r2SCAN gives ZrV4W (F-43m) a Zr 4d partial density of states at the Fermi level per eV per Zr atom of 0.80, a V 3d partial density of states at the Fermi level per eV per V atom of 1.45 and a W 5d partial density of states at the Fermi level per eV per W atom of 0.86.
r2SCAN+rVV10 gives In$_2$SnBi (P4/mmm) an In 5s partial density of states at the Fermi level per eV per In atom of 0.14, an In 5p partial density of states at the Fermi level per eV per In atom of 0.25, a Sn 5s partial density of states at the Fermi level per eV per Sn atom of 0.080, a Sn 5p partial density of states at the Fermi level per eV per Sn atom of 0.42, a Bi 6s partial density of states at the Fermi level per eV per Bi atom of 0.032 and a Bi 6p partial density of states at the Fermi level per eV per Bi atom of 0.52.
r2SCAN predicts that MnAu$_3$Zn$_5$ (P6$_3$/mcm) has a Mn 3d partial density of states at the Fermi level per eV per Mn atom of 0.39, an Au 5d partial density of states at the Fermi level per eV per Au atom of 0.039 and a Zn 3d partial density of states at the Fermi level per eV per Zn atom of 0.004.
r2SCAN gives Ni$_3$Zn$_2$Ge (P-3m1) a Ni 3d partial density of states at the Fermi level per eV per Ni atom of 0.61, a Zn 3d partial density of states at the Fermi level per eV per Zn atom of 0.011, a Ge 4s partial density of states at the Fermi level per eV per Ge atom of 0.059 and a Ge 4p partial density of states at the Fermi level per eV per Ge atom of 0.40.
r2SCAN gives NiZn$_7$ (Fm-3m) a Ni 3d partial density of states at the Fermi level per eV per Ni atom of 0.30 and a Zn 3d partial density of states at the Fermi level per eV per Zn atom of 0.005.
r2SCAN predicts that La$_3$Ru$_4$Si$_{12}$ (Cmce) has a La 5d partial density of states at the Fermi level per eV per La atom of 0.30, a La 4f partial density of states at the Fermi level per eV per La atom of 0.060, a Ru 4d partial density of states at the Fermi level per eV per Ru atom of 0.38 and a Si 3p partial density of states at the Fermi level per eV per Si atom of 0.12.
r2SCAN predicts that Y$_3$PdSn$_3$ (C2/m) has an Y 4d partial density of states at the Fermi level per eV per Y atom of 0.65, a Pd 4d partial density of states at the Fermi level per eV per Pd atom of 0.19, a Sn 5s partial density of states at the Fermi level per eV per Sn atom of 0.012 and a Sn 5p partial density of states at the Fermi level per eV per Sn atom of 0.27.
r2SCAN+rVV10 gives La2C (R-3m) a La 5d partial density of states at the Fermi level per eV per La atom of 0.65, a La 4f partial density of states at the Fermi level per eV per La atom of 0.059 and a C 2p partial density of states at the Fermi level per eV per C atom of 0.087.
r2SCAN predicts that Ti2ZnN (P63/mmc) has a Ti 3d partial density of states at the Fermi level per eV per Ti atom of 0.78, a Zn 3d partial density of states at the Fermi level per eV per Zn atom of 0.019 and a N 2p partial density of states at the Fermi level per eV per N atom of 0.045.
r2SCAN predicts that B20 manganese silicide has a Mn 3d partial density of states at the Fermi level per eV per Mn atom of 0.41 and a Si 3p partial density of states at the Fermi level per eV per Si atom of 0.052.
r2SCAN+rVV10 gives Nb$_3$SiTe$_6$ (Pnma) a Nb 4d partial density of states at the Fermi level per eV per Nb atom of 0.82, a Si 3p partial density of states at the Fermi level per eV per Si atom of 0.037, a Te 5s partial density of states at the Fermi level per eV per Te atom of 0.010 and a Te 5p partial density of states at the Fermi level per eV per Te atom of 0.14.
r2SCAN predicts that Ti$_4$Al$_5$ (I4/mmm) has a Ti 3d partial density of states at the Fermi level per eV per Ti atom of 1.22 and an Al 3p partial density of states at the Fermi level per eV per Al atom of 0.25.
r2SCAN gives MgPd14As (Amm2) a Pd 4d partial density of states at the Fermi level per eV per Pd atom of 1.12, an As 4s partial density of states at the Fermi level per eV per As atom of 0.088 and an As 4p partial density of states at the Fermi level per eV per As atom of 0.29.
r2SCAN gives Ca$_2$PtCu$_3$Sn$_4$ (P-4m2) a Ca 3d partial density of states at the Fermi level per eV per Ca atom of 0.36, a Pt 5d partial density of states at the Fermi level per eV per Pt atom of 0.37, a Cu 3d partial density of states at the Fermi level per eV per Cu atom of 0.11, a Sn 5s partial density of states at the Fermi level per eV per Sn atom of 0.074 and a Sn 5p partial density of states at the Fermi level per eV per Sn atom of 0.49.
r2SCAN gives LaRh$_3$B$_2$ (P6/mmm) a La 5d partial density of states at the Fermi level per eV per La atom of 0.34, a La 4f partial density of states at the Fermi level per eV per La atom of 0.093, a Rh 4d partial density of states at the Fermi level per eV per Rh atom of 0.48 and a B 2p partial density of states at the Fermi level per eV per B atom of 0.37.
r2SCAN+U predicts that Mg$_6$ZnCrO$_8$ (P4/mmm) has a Zn 3d partial density of states at the Fermi level per eV per Zn atom of 0.001, a Cr 3d partial density of states at the Fermi level per eV per Cr atom of 0.61 and an O 2p partial density of states at the Fermi level per eV per O atom of 0.020.
r2SCAN gives La$_2$ScSnO (P4/mmm) a La 5d partial density of states at the Fermi level per eV per La atom of 0.43, a La 4f partial density of states at the Fermi level per eV per La atom of 0.094, a Sc 3d partial density of states at the Fermi level per eV per Sc atom of 1.05, a Sn 5s partial density of states at the Fermi level per eV per Sn atom of 0.027, a Sn 5p partial density of states at the Fermi level per eV per Sn atom of 0.22 and an O 2p partial density of states at the Fermi level per eV per O atom of 0.014.
r2SCAN predicts that Sc3WMn8 (P1) has a Sc 3d partial density of states at the Fermi level per eV per Sc atom of 0.73, a W 5d partial density of states at the Fermi level per eV per W atom of 0.98 and a Mn 3d partial density of states at the Fermi level per eV per Mn atom of 0.52.
r2SCAN+rVV10 predicts that Ag$_2$HgSnSe$_2$S$_2$ (Fmm2) has an Ag 4d partial density of states at the Fermi level per eV per Ag atom of 0.002, a Hg 5d partial density of states at the Fermi level per eV per Hg atom of 0.00, a Sn 5s partial density of states at the Fermi level per eV per Sn atom of 0.00, a Sn 5p partial density of states at the Fermi level per eV per Sn atom of 0.00, a Se 4p partial density of states at the Fermi level per eV per Se atom of 0.006 and a S 3p partial density of states at the Fermi level per eV per S atom of 0.002.
r2SCAN gives Sc$_2$Co$_{12}$As$_7$ (P-6) a Sc 3d partial density of states at the Fermi level per eV per Sc atom of 0.49, a Co 3d partial density of states at the Fermi level per eV per Co atom of 0.41, an As 4s partial density of states at the Fermi level per eV per As atom of 0.012 and an As 4p partial density of states at the Fermi level per eV per As atom of 0.19.
r2SCAN predicts that SrMg$_2$Ga$_2$ (I4/mmm) has a Sr 4d partial density of states at the Fermi level per eV per Sr atom of 0.42, a Ga 4s partial density of states at the Fermi level per eV per Ga atom of 0.034 and a Ga 4p partial density of states at the Fermi level per eV per Ga atom of 0.70.
r2SCAN gives Sc$_2$RhPt (P4/mmm) a Sc 3d partial density of states at the Fermi level per eV per Sc atom of 0.37, a Rh 4d partial density of states at the Fermi level per eV per Rh atom of 0.42 and a Pt 5d partial density of states at the Fermi level per eV per Pt atom of 0.24.
r2SCAN gives ZrMoAl6 (P4/mmm) a Zr 4d partial density of states at the Fermi level per eV per Zr atom of 0.76, a Mo 4d partial density of states at the Fermi level per eV per Mo atom of 0.73 and an Al 3p partial density of states at the Fermi level per eV per Al atom of 0.11.
r2SCAN gives ErAuAl (Pnma) an Er 5d partial density of states at the Fermi level per eV per Er atom of 0.75, an Au 5d partial density of states at the Fermi level per eV per Au atom of 0.080 and an Al 3p partial density of states at the Fermi level per eV per Al atom of 0.40.